According to r2SCAN meta-GGA, rhombohedral Ge2C3 (space group R3m) has a conventional cell volume (hexagonal axes) of 324.3 Å³, a number of formula units Z of 6 and a volume per atom of 10.81 Å³. According to PET-OMat-S+D3(BJ) (machine-learned potential), CaAgTeI (space group R-3m) has a unit cell volume (hexagonal axes) of 754.7 Å³ and a number of formula units Z of 6. At the DFT (PBEsol) level, hexagonal Sc5Al3C (space group P63/mcm) shows a cell volume V of 343.1 Å³, a number of atoms in the cell of 18 and a volume per atom of 19.06 Å³. At the r2SCAN+rVV10 level, m = 4 monophosphate tungsten bronze W2O4(PO4) shows a unit cell volume (44 atoms) of 601.0 Å³. According to r2SCAN meta-GGA, B20 CoGe (space group P213) has a unit cell volume of 95.99 Å³ and a number of formula units Z of 4. At the r2SCAN+rVV10 level, rhombohedral KYTe2 (space group R-3m) shows a cell volume V (hexagonal axes, 12 atoms) of 419.4 Å³. At the r2SCAN+D3(BJ) level, trigonal Cd5HgS3Se3 (space group P3m1) shows a volume of the unit cell of 322.3 Å³, a number of atoms in the cell of 12 and a volume per atom of 26.86 Å³. According to DFT (PBEsol), rhombohedral Ta5Ni8 (space group R-3m) has a conventional cell volume (hexagonal axes, 39 atoms) of 512.7 Å³ and a volume per atom of 13.15 Å³. At the r2SCAN+D4 level, (SCl2F)(AsF6) (space group P21) shows a unit cell volume of 363.9 Å³ and a number of atoms in the cell of 22. According to DFT (PBE), SrAuOBr (space group Cmcm) has a unit cell volume (16 atoms) of 433.8 Å³. According to PBEsol+D3, SrMgZn4 (space group P6/mmm) has a volume of the unit cell (Z = 1) of 116.6 Å³. According to DFT (PBEsol), hexagonal LuIn2 (space group P6/mmm) has a cell volume (3 atoms) of 70.30 Å³. At the DFT (PBE) level, orthorhombic perovskite GdCoO3 shows a cell volume (20 atoms) of 214.8 Å³. At the PET-OMat-S (machine-learned potential) level, orthorhombic Nb2O5 (space group Pmma) shows a unit-cell volume (14 atoms) of 183.9 Å³ and a volume per atom of 13.14 Å³. At the CHGNet 0.3.0 (machine-learned potential) level, hexagonal Zr2Fe3Ge (space group P63/mmc) shows a cell volume of 178.6 Å³, a number of formula units Z of 2 and a volume per atom of 14.89 Å³. At the DFT-LDA level, ZrTi3S8 (space group R-3m) shows a volume of the unit cell (hexagonal axes) of 682.0 Å³, a number of atoms in the cell of 36 and a volume per atom of 18.94 Å³. According to SCAN, BaMgTe2 (space group R3m) has a unit cell volume (hexagonal axes, 12 atoms) of 408.0 Å³. At the MACE-MPA-0 (machine-learned potential) level, rhombohedral CoFe (space group R-3m) shows a cell volume (hexagonal axes) of 69.48 Å³, a number of atoms in the cell of 6 and a volume per atom of 11.58 Å³. At the DFT (PBEsol) level, tetragonal TaVN (space group P4/nmm) shows a volume of the unit cell (6 atoms) of 68.12 Å³. At the SevenNet-0 (machine-learned potential) level, cubic V4Co3Ni5Sn4 (space group P-43m) shows a volume of the conventional unit cell of 220.2 Å³, a number of atoms in the cell of 16 and a volume per atom of 13.77 Å³. According to r2SCAN meta-GGA, monoclinic Sr2ZnAl3 (space group Cm) has a conventional cell volume of 295.8 Å³ and a number of atoms in the cell of 12. At the DFT (PBEsol) level, Pt6InGe (space group P4/mmm) shows a conventional cell volume of 123.4 Å³, a number of formula units Z of 1 and a volume per atom of 15.43 Å³. According to DFT (PBE), trigonal HfNbCN (space group P3m1) has a volume of the unit cell (4 atoms) of 46.20 Å³. According to WC, Ag2MgSnCl6 (space group R3) has a volume of the conventional unit cell (hexagonal axes, 30 atoms) of 727.5 Å³. At the DFT (PBE) level, orthorhombic CaBr2 shows a unit cell volume (Z = 2) of 204.3 Å³. According to r2SCAN meta-GGA, monoclinic PbPdIO6 (space group C2) has a unit-cell volume (Z = 2) of 261.0 Å³. At the HSEsol+SOC level, cubic Ti3W (space group Pm-3n) shows a unit cell volume (Z = 2) of 128.7 Å³. According to DFT (PBE), orthorhombic NbNiSi (space group Pnma) has a unit cell volume (Z = 4) of 163.7 Å³. According to r2SCAN+rVV10, hexagonal CsRb2As (space group P63mc) has a unit-cell volume of 346.7 Å³ and a number of formula units Z of 2. At the DFT (PBEsol) level, monoclinic Cs2ThF6 (space group C2/m) shows a volume of the conventional unit cell of 380.0 Å³ and a number of formula units Z of 2. At the DFT (PBEsol) level, Ni3Ga2Al (space group P-3m1) shows a unit cell volume of 70.82 Å³, a number of formula units Z of 1 and a volume per atom of 11.80 Å³. At the r2SCAN+rVV10 level, monoclinic LuNbO4 (space group C2/m) shows a unit cell volume of 352.2 Å³ and a number of formula units Z of 4.